Simulation summary

Within PBEsol+DMFT, intermetallic Pd3Cu2 (R-3m) (8 GPa) is found to have a Sommerfeld coefficient of 10.145 mJ/(mol K²).
intermetallic BaIrNiAg (R3m) was studied in PBEsol+DMFT, where its Sommerfeld coefficient equals 10.000 mJ/(mol K²).
ZrVSb (zirconium vanadium antimonide) (I4/mmm) was studied in PBEsol+DMFT, where its Sommerfeld coefficient equals 5.130 mJ/(mol K²).
Within DFT (r2SCAN), NaMnZrS3 (sodium manganese zirconium sulfide) (Cmcm) is found to have a hull distance of 76 meV per atom, a cohesive energy Ec of 4.61 eV/atom, a DOS(EF) of 0.24 per eV per atom, an unrenormalized Sommerfeld coefficient γ0 of 3.36 mJ/(mol K²) and a calculated density of 3.59 g/cm3.
Gd3Ni2 (C2/m) was studied in DFT (r2SCAN), where its hull distance equals 0.0 meV per atom, its cohesive energy Ec equals 4.53 eV/atom, its DOS(EF) equals 0.84 per eV per atom, its unrenormalized Sommerfeld coefficient γ0 equals 9.85 mJ/(mol K²) and its calculated density equals 8.49 g/cm3.
Within r²SCAN, quasi-harmonic to first order, at constant pressure, with the electrons' part, if any, ZrSnO4 (zirconium tin oxide) (Cmmm) is found to have a constant-pressure heat capacity Cp at 300 K computed with the r2SCAN functional of 114.6 J/(mol K).
Within PBEsol+DMFT, intermetallic VCo2 (Fd-3m) is found to have a Sommerfeld coefficient of 20.754 mJ/(mol K²).
Within DFT (r2SCAN), intermetallic La2CoSn2 (C2/m) is found to have a hull distance of 123 meV per atom, a cohesive energy Ec of 4.43 eV/atom, a DOS(EF) of 0.32 per eV per atom, an unrenormalized Sommerfeld coefficient γ0 of 3.80 mJ/(mol K²), a calculated density of 6.94 g/cm3 and a ΔHf (incl. SOC) of -0.616 eV/atom.
Th3P4-type Nd3Te4 was studied in r²SCAN, quasi-harmonic to first order, at constant pressure, with the electrons' part, if any, where its constant-pressure heat capacity Cp at 300 K computed with the r2SCAN functional equals 184.8 J/(mol K).
intermetallic La2Cu3In5 (Ibam) was studied in DFT (r2SCAN), where its hull distance equals 13 meV per atom, its cohesive energy Ec equals 3.59 eV/atom, its DOS(EF) equals 0.42 per eV per atom, its unrenormalized Sommerfeld coefficient γ0 equals 9.9 mJ/(mol K²) and its calculated density equals 7.63 g/cm3.
Within DFT (r2SCAN), non-crystalline Co0.65B0.25Si0.1 (remark: a learned potential made the glass) is found to have a vibrational entropy S_vib at 300 K of 2.72 k_B per atom and a ZPE of 54.8 meV per atom.
Within DFT (r2SCAN), GeSc4Te3 (Cmmm) is found to have a hull distance of 15 meV per atom, a cohesive energy Ec of 4.62 eV/atom, a DOS(EF) of 0.49 per eV per atom, an unrenormalized Sommerfeld coefficient γ0 of 9.28 mJ/(mol K²), a calculated density of 5.39 g/cm3 and a ΔHf (incl. SOC) of -1.261 eV/atom.
Within r²SCAN+rVV10, La2ZrSe5 (Pnma) is found to have a CV at 50 K of 74.4 J/(mol K), a CV at 100 K of 144.8 J/(mol K), a CV at 200 K of 183.2 J/(mol K), a CV at 298 K of 192.0 J/(mol K), a CV at 600 K of 197.6 J/(mol K) and a CV at 1000 K of 199.2 J/(mol K).
Within PBEsol+DMFT, Ni2PtS2SeTe3 (P1) is found to have a Sommerfeld coefficient of 9.297 mJ/(mol K²).
Within DFT (r2SCAN), Ni8GaB2 (nickel gallium boride) (C2/m) is found to have a hull distance of 82 meV per atom, a cohesive energy Ec of 4.97 eV/atom, a DOS(EF) of 0.59 per eV per atom, an unrenormalized Sommerfeld coefficient γ0 of 15.3 mJ/(mol K²) and a calculated density of 8.49 g/cm3.
LuCuS2 (lutetium copper sulfide) (P3m1) was studied in DFT (r2SCAN), where its CV at 50 K equals 29.6 J/(mol K), its CV at 100 K equals 58.8 J/(mol K), its CV at 200 K equals 84.4 J/(mol K), its CV at 298 K equals 92.0 J/(mol K), its CV at 600 K equals 97.6 J/(mol K) and its CV at 1000 K equals 99.2 J/(mol K).
Within DFT (r2SCAN), intermetallic Ti2Co4GaAl (P4/mmm) is found to have a hull distance of 0.0 meV per atom, a cohesive energy Ec of 4.89 eV/atom, a DOS(EF) of 0.25 per eV per atom, an unrenormalized Sommerfeld coefficient γ0 of 4.64 mJ/(mol K²) and a calculated density of 7.22 g/cm3.
Within PBEsol+DMFT, Nb3TeSe5 (Cm) is found to have a Sommerfeld coefficient of 11.304 mJ/(mol K²).
intermetallic ZrNbMo (P3m1) was studied in PBEsol+DMFT, where its Sommerfeld coefficient equals 8.439 mJ/(mol K²).
intermetallic Ta3NbW2Ru2 (Pmm2) was studied in PBEsol+DMFT, where its Sommerfeld coefficient equals 7.368 mJ/(mol K²).
Co6GaB2 (cobalt gallium boride) (Immm) was studied in DFT (r2SCAN), where its hull distance equals 75 meV per atom, its cohesive energy Ec equals 4.94 eV/atom, its DOS(EF) equals 0.74 per eV per atom, its unrenormalized Sommerfeld coefficient γ0 equals 15.66 mJ/(mol K²) and its calculated density equals 8.53 g/cm3.
Pd3V2S8 (palladium vanadium sulfide) (P-3m1) was studied in r²SCAN+rVV10, where its S_vib at 50 K equals 48 J/(mol K), its S_vib at 100 K equals 127 J/(mol K), its S_vib at 200 K equals 269 J/(mol K), its S_vib at 298 K equals 374 J/(mol K), its S_vib at 600 K equals 584 J/(mol K) and its S_vib at 1000 K equals 746 J/(mol K).
Within r²SCAN+rVV10, 2H-NbSe2 is found to have a hull distance of 0.0 meV per atom, a cohesive energy Ec of 5.07 eV/atom, a DOS(EF) of 0.28 per eV per atom, an unrenormalized Sommerfeld coefficient γ0 of 1.98 mJ/(mol K²) and a calculated density of 6.14 g/cm3. Experiment gives NbSe2 (P63/mmc) a Sommerfeld coefficient of 20.49 mJ/(mol K²) and a density of 6.3 g/cm³ (hexagonal, 298 K).
GaAlTe3 (gallium aluminum telluride) (Cc) was studied in r²SCAN, harmonic, where its r2SCAN first phonon gap ω_top/ω_bottom (no gap = 1) equals 1.08, its zero-point energy (r2SCAN) equals 27.3 meV per atom and its lattice vibrational entropy (r2SCAN, T = 298 K) equals 200.0 J/(mol K).
Within PBEsol+DMFT, intermetallic WRu5Al4 (P4/mmm) is found to have a Sommerfeld coefficient of 19.78 mJ/(mol K²).
CoIrO8Sb2 (P-1) was studied in PBEsol+DMFT, where its Sommerfeld coefficient equals 17.90 mJ/(mol K²).
intermetallic RhPtRuAl3 (P4mm) was studied in DFT-PBEsol, where its lowest optical-branch frequency at the BZ center (negative for an imaginary mode) equals 93.14 1/cm, its coefficient of linear expansion at 300 K averaged over the three principal axes equals 8.952 ppm/°C, its in-plane (⊥ c) coefficient of linear thermal expansion at 300 K equals 10.22 ppm/°C, its CTE ∥ c at 300 K equals 6.406 ppm/°C, its thermodynamic Grüneisen parameter γth at 300 K equals 2.067 and its molar heat capacity at constant pressure and 300 K equals 137.10 J/(mol K).
Within DFT (r2SCAN), La4Ni3Ge12 (Pmm2) is found to have a hull distance of 37 meV per atom, a cohesive energy Ec of 4.61 eV/atom, a DOS(EF) of 0.29 per eV per atom, an unrenormalized Sommerfeld coefficient γ0 of 12.9 mJ/(mol K²) and a calculated density of 6.92 g/cm3.
Er2MgSe4 spinel was studied in r²SCAN+rVV10, where its CV at 50 K equals 63.7 J/(mol K), its CV at 100 K equals 122.5 J/(mol K), its CV at 200 K equals 157.5 J/(mol K), its CV at 298 K equals 166.6 J/(mol K), its CV at 600 K equals 172.2 J/(mol K) and its CV at 1000 K equals 173.6 J/(mol K).
MoO3 (R3c) was studied in DFT (r2SCAN), where its CV at 50 K equals 10.8 J/(mol K), its CV at 100 K equals 30.0 J/(mol K), its CV at 200 K equals 57.6 J/(mol K), its CV at 298 K equals 72.0 J/(mol K), its CV at 600 K equals 90.0 J/(mol K) and its CV at 1000 K equals 96.0 J/(mol K). Experimentally, MoO3 (orthorhombic, Pnma) has a heat capacity of 75 J/(mol K) (298 K).
intermetallic SrNiCuZn (R3m) was studied in PBEsol+DMFT, where its Sommerfeld coefficient equals 5.300 mJ/(mol K²).
intermetallic ScFe5Ga7 (Imm2) was studied in DFT (r2SCAN), where its hull distance equals 12 meV per atom, its cohesive energy Ec equals 3.89 eV/atom, its DOS(EF) equals 0.41 per eV per atom, its unrenormalized Sommerfeld coefficient γ0 equals 12.6 mJ/(mol K²) and its calculated density equals 7.31 g/cm3.